DFT results

DFT (r2SCAN) run on LaBiSc2O6 in Imm2 finished: cell volume (20 atoms) = 265.5 Å³
DFT-PBE run on Cu6In3Sc2GaO12 in P-31m finished: cell volume = 324.9 Å³, number of formula units Z = 1
PET-MAD-S 1.6 (machine-learned potential) run on Ga3PBi2 in P4/mmm finished: cell volume (6 atoms) = 135.1 Å³
DFT (r2SCAN) run on Zr2CoAuSn2 in I-42d finished: cell volume = 497.3 Å³, number of atoms in the cell = 24